{"compound": "monoclinic LaZn9Ga3", "space_group": "C2/m, no. 12", "method": "DFT-r2SCAN", "formation energy per atom [eV/atom]": -0.17}